Simulation summary

HSE06+D3 gives LiCdI3 (C2/m) a conventional cell volume (20 atoms) of 759.3 Å³.